Simulation summary

Crystal & Symmetry & System & Theory & Remark & Result \\
\hline
orthorhombic CuBa2O3 & Immm, No. 71 & +0.75% biaxial strain in the (001) plane & DFT (PBEsol) & - & lowest optical phonon frequency at Γ (imaginary shown as negative) 87.51 cm-1 \\
tetragonal GaZrIr2 & I4/mmm, No. 139 & - & r2SCAN meta-GGA & - & ΔEf -0.83 eV per atom \\
monoclinic Zn2Y3Ge4 & C2/m, No. 12 & - & r2SCAN meta-GGA & - & interband imaginary permittivity ε″ at 3 eV 18; interband imaginary permittivity ε″ at 5 eV 9.2 \\
AgGa4Sn & C2/m & - & r2SCAN meta-GGA & - & incompressibility 59 GPa \\
Y3Co2Ge7 & Cmmm & - & r2SCAN meta-GGA & - & elastic shear modulus 51 GPa; E-modulus 132 GPa \\
monoclinic Na3FeCO7P & P2_1/m, No. 11 & - & r2SCAN+U & - & occupation n_3d per Fe atom 6.2; occupied Fe 3d band center relative to the valence band maximum -3.17 eV; occupation n_2p per C atom 1.4; occupied C 2p band center relative to the valence band maximum -7.39 eV; occupation n_3p per P atom 1.1; occupied P 3p band center relative to the valence band maximum -6.55 eV \\
orthorhombic InCa3P3 & Pnma, No. 62 & - & r2SCAN meta-GGA & - & F_vib including zero-point energy at 50 K 35 meV/atom; F_vib including zero-point energy at 100 K 32 meV/atom; F_vib including zero-point energy at 200 K 15 meV/atom; F_vib including zero-point energy at 298 K -12 meV/atom; F_vib including zero-point energy at 600 K -137 meV/atom; F_vib including zero-point energy at 1000 K -362 meV/atom \\
orthorhombic Zn3Au2Cu & Cmmm, No. 65 & - & r2SCAN meta-GGA & - & incompressibility 134 GPa \\
tetragonal Sn4Ir & I4_1/acd, No. 142 & neutral Ir vacancy, Ir-rich & r2SCAN meta-GGA & - & unrelaxed formation energy E_f 2.34 eV; Δμ_tot 0.0 μ_B \\
monoclinic IrAsP & P2_1/c, No. 14 & - & r2SCAN meta-GGA & - & E above hull 77 meV/atom; cohesion energy 5.10 eV per atom; ρ 10.07 g cm⁻³; formation energy per atom including spin-orbit coupling -0.632 eV per atom \\
rhombohedral SnZn4Mn & R3m, No. 160 & - & DFT (PBEsol) & - & density of states within about 0.4 eV of the Fermi energy 0.568 states/eV per atom; largest single-site spin moment (m_max) 3.647 μ_B \\
tetragonal Zr6MnLi2Cl15 & I4/mmm, No. 139 & - & r2SCAN meta-GGA & - & nearest-neighbour Mn–Zr distance 2.40 Å; nearest-neighbour Li–Cl distance 2.56 Å; nearest-neighbour Zr–Cl distance 2.56 Å \\
InBiSb2S3Te3 & Cm & Cm order with 100% unlike pairs & rev-vdW-DF2 & - & absorption edge at α = 10 μm⁻¹ 0.997 eV; reflectivity R(λ = 589 nm) 59.36 %; optical extinction coefficient at a wavelength of 589 nm 3.712; index of refraction n for 193 nm light 1.278; optical extinction coefficient at a wavelength of 193 nm 1.583 \\
cubic GaIrCoTi & F-43m, No. 216 & - & r2SCAN with spin–orbit coupling & - & anisotropy constant K 0.15 MJ/m³; magnetic anisotropy energy (MAE) 0.052 meV per magnetic atom \\
monoclinic Cu3NiCo & Cm, No. 8 & - & EAM (force field) & - & G_VRH 59.86 GPa; Young's modulus E in the Hill approximation 156.7 GPa; Γ-point frequency of the computational cell's topmost phonon branch 289.3 cm-1; energy per atom referenced to the I4mm atomic arrangement 0.024 meV/atom; Poisson's ratio (Voigt–Reuss–Hill average) 0.308; longitudinal wave velocity of the polycrystalline aggregate 4.931 km/s \\
defect chalcopyrite Ga2HgTe4 & - & - & r2SCAN and r2SCAN+rVV10 & - & highest polar LO phonon frequency 225 cm-1 \\
monoclinic Pt4Rh3Fe2 & C2/m, No. 12 & - & r2SCAN meta-GGA & - & N(EF) including spin-orbit coupling 0.92 per eV per atom; cohesive energy Ec including the spin-orbit interaction 5.25 eV per atom \\
CsV(SO4)2 & P-3 & at 600 K & r2SCAN+U & - & lattice thermal conductivity κL 1.2 W/(m·K); lattice thermal conductivity without isotope scattering 1.2 W/(m·K); lattice thermal conductivity at a grain size of 100 nm 1.1 W/(m·K); lattice thermal diffusivity 0.52 mm²/s; ρc_v 2.33 MJ/(m³ K) \\
orthorhombic SnGa5Mg6 & Immm, No. 71 & - & r2SCAN meta-GGA & - & calculated band gap including spin-orbit coupling 0.00 eV \\
demicheleite-(Br) (BiSBr) & - & - & r2SCAN+rVV10 & - & electron DOS effective mass 1.4 mₑ; conduction band effective density of states Nc at room temperature 4.2e+19 cm⁻³; spacing of the two lowest CBs 0.00 eV; effective hole mass 1.5 mₑ; hole density-of-states effective mass 2.5 mₑ; valence band effective density of states Nv at room temperature 9.6e+19 cm⁻³ \\
hexagonal YGa2 (0001)/cubic InAs (111)A junction & - & - & r2SCAN+rVV10 & - & shortest interatomic distance across the interface 2.66 Å; interface dipole Δ -1.09 eV \\
hexagonal AlAgSc & P-62m, No. 189 & - & r2SCAN meta-GGA & - & interband imaginary permittivity ε″ at 3 eV 12; interband imaginary permittivity ε″ at 5 eV 6.5 \\
tetragonal HfSiO4 & I4_1/amd, No. 141 & defect pair of H at an interstitial site and an Al-for-Si substitution & PBE0 & - & pair binding energy (> 0 is attractive) for Al_Si^{×} + H_i^{•} → (Al_Si–H_i)^{•} 0.45 eV; pair binding energy (> 0 is attractive) for Al_Si′ + H_i^{•} → (Al_Si–H_i)^{×} 0.83 eV; pair binding energy (> 0 is attractive) for Al_Si′ + H_i′ → (Al_Si–H_i)′′ -0.26 eV \\
tetragonal Mn3Ga (001)/hexagonal NbB2 (0001) junction & - & - & r2SCAN+rVV10 & - & separation work 4.92 J/m²; shortest interatomic distance across the interface 2.15 Å; contact potential difference Φ(Mn3Ga) − Φ(NbB2) -2.06 eV \\
TiO2 (100) (P4_2/mnm)/monoclinic Al2O3 (100) interface & - & - & r2SCAN+rVV10 with HSE06 band edges & - & band offset VBM(TiO2) − VBM(Al2O3) 0.03 eV; band offset CBM(TiO2) − CBM(Al2O3) -3.23 eV \\
triclinic AgPdS2O8 & P-1, No. 2 & - & r2SCAN meta-GGA & - & maximum integrated spin magnetization within an atomic sphere 0.61 μ_B \\
(0001)-oriented hexagonal Sn6Mn6Zr surface & P6/mmm, No. 191 & terminated by a half-occupied layer of Sn over Sn & r2SCAN meta-GGA & - & surface energy 0.89 J/m² \\
cubic ZnW6Si & Pm-3, No. 200 & - & DFT (PBEsol) & - & incompressibility 285 GPa \\
tetragonal CoTa4P & P4/mcc, No. 124 & - & r2SCAN meta-GGA & - & ε1 at 633 nm 9.8; absorptive part ε2 of the complex permittivity for 633 nm light 30 \\
PbCdSe2 & Pmc21 & - & MACE-MPA-0 (machine-learned potential) & - & ΔEf -0.53 eV per atom \\
monoclinic UNa2O2Se2 & C2/m, No. 12 & - & r2SCAN shifted to the HSE06 gap & - & calculated absorption edge offset above Eg 0.13 eV; direct optical absorption onset E_onset at 10 μm⁻¹ 2.13 eV; coefficient of direct absorption for 589 nm light 5.9 per μm; limiting efficiency of a 0.5-micrometre-thick solar cell based on the direct absorption spectrum 20.0 % \\
GeP2S6 & R3 & holes & r2SCAN with spin–orbit coupling & The undoped crystal's own electrons and holes change the coefficient by 10 μV/K or more up to 10¹⁸ per cm³ at 900 K, and the second set's often at heavier doping and lower temperature too. Those values hang on the gap, and on giving electrons and holes the same relaxation time. r2SCAN usually makes a gap too narrow. HSE06 gives these bands a gap of 1.79 eV & Seebeck coefficient S at T = 600 K and doping concentration 1e+18 cm⁻³ 795 uV/K; Seebeck coefficient S at T = 600 K and doping concentration 1e+19 cm⁻³ 597 uV/K; Seebeck coefficient S at T = 600 K and doping concentration 1e+20 cm⁻³ 398 uV/K; Seebeck coefficient S at T = 600 K and doping concentration 1e+21 cm⁻³ 201 uV/K \\